Computed values

Within PET-OMAD-S (machine-learned potential), AuPd2Ba (space group R-3m) is found to have an E_form of -0.45 eV atom⁻¹.